Compound & Space group & Theory & Result \\
\hline
CrIr$_{6}$Ru$_{5}$ & Cmmm & r2SCAN meta-GGA & magnitude of the Cr spin magnetic moment with spin-orbit coupling 2.48 μB \\
Cr$_{6}$IrRh$_{5}$ & Immm & r2SCAN meta-GGA & magnitude of the Cr spin magnetic moment with spin-orbit coupling 2.86 μB \\
RbTl3Pa2Se6 & C2/m & r2SCAN+rVV10 & magnitude of the Pa spin magnetic moment with spin-orbit coupling 0.84 μB \\
double perovskite La$_{2}$NaO$_{6}$Os & - & r2SCAN meta-GGA & magnitude of the Os spin magnetic moment with spin-orbit coupling 1.32 μB \\
TiTaAu4 & P4/mmm & r2SCAN meta-GGA & magnitude of the Ti spin magnetic moment with spin-orbit coupling 0.75 μB; total spin magnetic moment with spin-orbit coupling 1.00 μB per formula unit \\
Ag$_{3}$AmF$_{7}$ & Cm & r2SCAN meta-GGA & magnitude of the Am spin magnetic moment with spin-orbit coupling 4.43 μB; total spin magnetic moment with spin-orbit coupling 4.84 μB per formula unit \\
CuSnU & P6$_{3}$/mmc & r2SCAN meta-GGA & magnitude of the U spin magnetic moment with spin-orbit coupling 2.54 μB \\
Cl$_{6}$KPuRb & P$\bar{3}$1c & r2SCAN+rVV10 & magnitude of the Pu spin magnetic moment with spin-orbit coupling 3.67 μB; total spin magnetic moment with spin-orbit coupling 3.86 μB per formula unit \\